Simulation summary

Within r2SCAN+SOC, valence-band holes in Li7NbO6 (No. 146) is found to have a Seebeck coefficient at 900 K and a carrier concentration of 1e+18 cm⁻³ of 855 μV/K, a Seebeck coefficient at 900 K and a carrier concentration of 1e+19 cm⁻³ of 656 μV/K, a Seebeck coefficient at 900 K and a carrier concentration of 1e+20 cm⁻³ of 459 μV/K and a Seebeck coefficient at 900 K and a carrier concentration of 1e+21 cm⁻³ of 268 μV/K.

Holes in Ba2Bi2O5 (P21/c) was studied in HSE06+SOC, where its Seebeck coefficient at 900 K and a carrier concentration of 1e+18 cm⁻³ equals 748 μV/K, its Seebeck coefficient at 900 K and a carrier concentration of 1e+19 cm⁻³ equals 549 μV/K, its Seebeck coefficient at 900 K and a carrier concentration of 1e+20 cm⁻³ equals 352 μV/K and its Seebeck coefficient at 900 K and a carrier concentration of 1e+21 cm⁻³ equals 162 μV/K.

Within r2SCAN+SOC, electrons in Al2GeS (I-42d) is found to have a Seebeck coefficient at 900 K and a carrier concentration of 1e+18 cm⁻³ of -593 μV/K, a Seebeck coefficient at 900 K and a carrier concentration of 1e+19 cm⁻³ of -396 μV/K, a Seebeck coefficient at 900 K and a carrier concentration of 1e+20 cm⁻³ of -212 μV/K and a Seebeck coefficient at 900 K and a carrier concentration of 1e+21 cm⁻³ of -79 μV/K.

Within r2SCAN+SOC, valence-band holes in warwickite BMgO4Sc is found to have a Seebeck coefficient at 900 K and a carrier concentration of 1e+18 cm⁻³ of 820 μV/K, a Seebeck coefficient at 900 K and a carrier concentration of 1e+19 cm⁻³ of 621 μV/K, a Seebeck coefficient at 900 K and a carrier concentration of 1e+20 cm⁻³ of 423 μV/K and a Seebeck coefficient at 900 K and a carrier concentration of 1e+21 cm⁻³ of 227 μV/K.

Within HSE06+SOC, valence-band holes in baddeleyite-type NNbO is found to have a Seebeck coefficient at 900 K and a carrier concentration of 1e+18 cm⁻³ of 816 μV/K, a Seebeck coefficient at 900 K and a carrier concentration of 1e+19 cm⁻³ of 618 μV/K, a Seebeck coefficient at 900 K and a carrier concentration of 1e+20 cm⁻³ of 420 μV/K and a Seebeck coefficient at 900 K and a carrier concentration of 1e+21 cm⁻³ of 232 μV/K.

Within r2SCAN+SOC, electrons in Ti2Ru3As2 (R3m) (remark: The undoped crystal's own electrons and holes change the coefficient by 10 μV/K or more up to 10¹⁹ per cm³ at 600 K and up to 10²⁰ at 900 K, and the second set's often at heavier doping and lower temperature too. Those values, of which some even have their sign reversed, hang on the gap, and on giving electrons and holes the same relaxation time. r2SCAN usually makes a gap too narrow. HSE06 gives these bands a gap of 0.86 eV) is found to have a Seebeck coefficient at 900 K and a carrier concentration of 1e+18 cm⁻³ of 130 μV/K, a Seebeck coefficient at 900 K and a carrier concentration of 1e+19 cm⁻³ of -55 μV/K, a Seebeck coefficient at 900 K and a carrier concentration of 1e+20 cm⁻³ of -371 μV/K and a Seebeck coefficient at 900 K and a carrier concentration of 1e+21 cm⁻³ of -206 μV/K.

Electrons in the conduction band of Ca2O10Si2TiZr (No. 2) was studied in HSE06+SOC (remark: The electrons are so heavy that they may hop rather than move in bands, which the calculation assumes), where its Seebeck coefficient at 900 K and a carrier concentration of 1e+18 cm⁻³ equals -806 μV/K, its Seebeck coefficient at 900 K and a carrier concentration of 1e+19 cm⁻³ equals -608 μV/K, its Seebeck coefficient at 900 K and a carrier concentration of 1e+20 cm⁻³ equals -409 μV/K and its Seebeck coefficient at 900 K and a carrier concentration of 1e+21 cm⁻³ equals -209 μV/K.

Electrons in CaO2 (Immm) was studied in HSE06+SOC, where its Seebeck coefficient at 900 K and a carrier concentration of 1e+18 cm⁻³ equals -711 μV/K, its Seebeck coefficient at 900 K and a carrier concentration of 1e+19 cm⁻³ equals -513 μV/K, its Seebeck coefficient at 900 K and a carrier concentration of 1e+20 cm⁻³ equals -318 μV/K and its Seebeck coefficient at 900 K and a carrier concentration of 1e+21 cm⁻³ equals -140 μV/K.

Valence-band holes in MoSSe (No. 187) was studied in HSE06+SOC, where its Seebeck coefficient at 900 K and a carrier concentration of 1e+18 cm⁻³ equals 395 μV/K, its Seebeck coefficient at 900 K and a carrier concentration of 1e+19 cm⁻³ equals 470 μV/K, its Seebeck coefficient at 900 K and a carrier concentration of 1e+20 cm⁻³ equals 279 μV/K and its Seebeck coefficient at 900 K and a carrier concentration of 1e+21 cm⁻³ equals 116 μV/K.

Electrons in DyIrSi3 (I4mm) was studied in DFT-HSE06, where its Seebeck coefficient at 900 K and a carrier concentration of 1e+18 cm⁻³ equals 5 μV/K, its Seebeck coefficient at 900 K and a carrier concentration of 1e+19 cm⁻³ equals 5 μV/K, its Seebeck coefficient at 900 K and a carrier concentration of 1e+20 cm⁻³ equals 5 μV/K and its Seebeck coefficient at 900 K and a carrier concentration of 1e+21 cm⁻³ equals 4 μV/K.

Within r2SCAN+SOC, electrons in the conduction band of CsNdS2 (No. 166) is found to have a Seebeck coefficient at 900 K and a carrier concentration of 1e+18 cm⁻³ of -666 μV/K, a Seebeck coefficient at 900 K and a carrier concentration of 1e+19 cm⁻³ of -468 μV/K, a Seebeck coefficient at 900 K and a carrier concentration of 1e+20 cm⁻³ of -273 μV/K and a Seebeck coefficient at 900 K and a carrier concentration of 1e+21 cm⁻³ of -107 μV/K.

Within HSE06+SOC, electrons in the conduction band of La3N2Sb (No. 59) is found to have a Seebeck coefficient at 900 K and a carrier concentration of 1e+18 cm⁻³ of 11 μV/K, a Seebeck coefficient at 900 K and a carrier concentration of 1e+19 cm⁻³ of -108 μV/K and a Seebeck coefficient at 900 K and a carrier concentration of 1e+20 cm⁻³ of -144 μV/K.

Within r2SCAN+SOC, valence-band holes in beta-Lu2O7Si2 is found to have a Seebeck coefficient at 900 K and a carrier concentration of 1e+18 cm⁻³ of 869 μV/K, a Seebeck coefficient at 900 K and a carrier concentration of 1e+19 cm⁻³ of 671 μV/K, a Seebeck coefficient at 900 K and a carrier concentration of 1e+20 cm⁻³ of 473 μV/K and a Seebeck coefficient at 900 K and a carrier concentration of 1e+21 cm⁻³ of 276 μV/K.

Valence-band holes in B2C3Th2 (No. 58) was studied in r2SCAN+SOC (remark: The undoped crystal's own electrons and holes change the coefficient by 10 μV/K or more up to 10²¹ per cm³ at 300 K, up to 10²¹ at 600 K and up to 10²¹ at 900 K, and the second set's often at heavier doping and lower temperature too. Those values, of which some even have their sign reversed, hang on the overlap, and on giving electrons and holes the same relaxation time. r2SCAN can close a real gap. HSE06 gives these bands no gap), where its Seebeck coefficient at 900 K and a carrier concentration of 1e+18 cm⁻³ equals -33 μV/K, its Seebeck coefficient at 900 K and a carrier concentration of 1e+19 cm⁻³ equals -33 μV/K, its Seebeck coefficient at 900 K and a carrier concentration of 1e+20 cm⁻³ equals -33 μV/K and its Seebeck coefficient at 900 K and a carrier concentration of 1e+21 cm⁻³ equals -24 μV/K.

Within r2SCAN+SOC, electrons in the conduction band of Ag2O6PV (No. 12) (remark: The electrons are so heavy that they may hop rather than move in bands, which the calculation assumes) is found to have a Seebeck coefficient at 900 K and a carrier concentration of 1e+18 cm⁻³ of -816 μV/K, a Seebeck coefficient at 900 K and a carrier concentration of 1e+19 cm⁻³ of -617 μV/K, a Seebeck coefficient at 900 K and a carrier concentration of 1e+20 cm⁻³ of -418 μV/K and a Seebeck coefficient at 900 K and a carrier concentration of 1e+21 cm⁻³ of -217 μV/K.

Within r2SCAN+SOC, electrons in the conduction band of Bi2Ca4O (No. 139) (remark: The undoped crystal's own electrons and holes change the coefficient by 10 μV/K or more up to 10¹⁸ per cm³ at 900 K, and the second set's often at heavier doping and lower temperature too. Those values hang on the gap, and on giving electrons and holes the same relaxation time. r2SCAN usually makes a gap too narrow. HSE06 gives these bands a gap of 0.87 eV) is found to have a Seebeck coefficient at 900 K and a carrier concentration of 1e+18 cm⁻³ of -320 μV/K, a Seebeck coefficient at 900 K and a carrier concentration of 1e+19 cm⁻³ of -316 μV/K and a Seebeck coefficient at 900 K and a carrier concentration of 1e+20 cm⁻³ of -157 μV/K.

Within HSE06+SOC, electrons in the conduction band of SrTe2 (No. 140) is found to have a Seebeck coefficient at 900 K and a carrier concentration of 1e+18 cm⁻³ of -398 μV/K, a Seebeck coefficient at 900 K and a carrier concentration of 1e+19 cm⁻³ of -557 μV/K, a Seebeck coefficient at 900 K and a carrier concentration of 1e+20 cm⁻³ of -369 μV/K and a Seebeck coefficient at 900 K and a carrier concentration of 1e+21 cm⁻³ of -181 μV/K.

Within HSE06+SOC, valence-band holes in CdGeSr (No. 62) is found to have a Seebeck coefficient at 900 K and a carrier concentration of 1e+18 cm⁻³ of -42 μV/K, a Seebeck coefficient at 900 K and a carrier concentration of 1e+19 cm⁻³ of -39 μV/K, a Seebeck coefficient at 900 K and a carrier concentration of 1e+20 cm⁻³ of -12 μV/K and a Seebeck coefficient at 900 K and a carrier concentration of 1e+21 cm⁻³ of 56 μV/K.

Within HSE06+SOC, valence-band holes in Au2CuInO6 (No. 15) is found to have a Seebeck coefficient at 900 K and a carrier concentration of 1e+18 cm⁻³ of 816 μV/K, a Seebeck coefficient at 900 K and a carrier concentration of 1e+19 cm⁻³ of 619 μV/K, a Seebeck coefficient at 900 K and a carrier concentration of 1e+20 cm⁻³ of 420 μV/K and a Seebeck coefficient at 900 K and a carrier concentration of 1e+21 cm⁻³ of 221 μV/K.

Within r2SCAN+SOC, valence-band holes in As4HfNi2Pd2TiZr (No. 6) (remark: The undoped crystal's own electrons and holes change the coefficient by 10 μV/K or more up to 10²⁰ per cm³ at 300 K, up to 10²¹ at 600 K and up to 10²¹ at 900 K, and the second set's often at heavier doping and lower temperature too. Those values, of which some even have their sign reversed, hang on the overlap, and on giving electrons and holes the same relaxation time. r2SCAN can close a real gap. HSE06 gives these bands no gap) is found to have a Seebeck coefficient at 900 K and a carrier concentration of 1e+18 cm⁻³ of -5 μV/K, a Seebeck coefficient at 900 K and a carrier concentration of 1e+19 cm⁻³ of -5 μV/K, a Seebeck coefficient at 900 K and a carrier concentration of 1e+20 cm⁻³ of 0 μV/K and a Seebeck coefficient at 900 K and a carrier concentration of 1e+21 cm⁻³ of 32 μV/K.

Electrons in the conduction band of CaCdSn (No. 189) was studied in r2SCAN+SOC (remark: The undoped crystal's own electrons and holes change the coefficient by 10 μV/K or more up to 10²⁰ per cm³ at 300 K, up to 10²¹ at 600 K and up to 10²¹ at 900 K, and the second set's often at heavier doping and lower temperature too. Those values hang on the overlap, and on giving electrons and holes the same relaxation time. r2SCAN can close a real gap. HSE06 gives these bands no gap), where its Seebeck coefficient at 900 K and a carrier concentration of 1e+18 cm⁻³ equals -76 μV/K, its Seebeck coefficient at 900 K and a carrier concentration of 1e+19 cm⁻³ equals -77 μV/K, its Seebeck coefficient at 900 K and a carrier concentration of 1e+20 cm⁻³ equals -85 μV/K and its Seebeck coefficient at 900 K and a carrier concentration of 1e+21 cm⁻³ equals -72 μV/K.

Valence-band holes in Lu3O7Ta (No. 20) was studied in HSE06+SOC, where its Seebeck coefficient at 900 K and a carrier concentration of 1e+18 cm⁻³ equals 760 μV/K, its Seebeck coefficient at 900 K and a carrier concentration of 1e+19 cm⁻³ equals 562 μV/K, its Seebeck coefficient at 900 K and a carrier concentration of 1e+20 cm⁻³ equals 366 μV/K and its Seebeck coefficient at 900 K and a carrier concentration of 1e+21 cm⁻³ equals 185 μV/K.

Within HSE06+SOC, electrons in the conduction band of IO6RbSn (No. 182) is found to have a Seebeck coefficient at 900 K and a carrier concentration of 1e+18 cm⁻³ of -570 μV/K, a Seebeck coefficient at 900 K and a carrier concentration of 1e+19 cm⁻³ of -373 μV/K, a Seebeck coefficient at 900 K and a carrier concentration of 1e+20 cm⁻³ of -187 μV/K and a Seebeck coefficient at 900 K and a carrier concentration of 1e+21 cm⁻³ of -59 μV/K.

Within HSE06+SOC, valence-band holes in BaPdS2 (No. 63) is found to have a Seebeck coefficient at 900 K and a carrier concentration of 1e+18 cm⁻³ of 682 μV/K, a Seebeck coefficient at 900 K and a carrier concentration of 1e+19 cm⁻³ of 551 μV/K, a Seebeck coefficient at 900 K and a carrier concentration of 1e+20 cm⁻³ of 353 μV/K and a Seebeck coefficient at 900 K and a carrier concentration of 1e+21 cm⁻³ of 156 μV/K.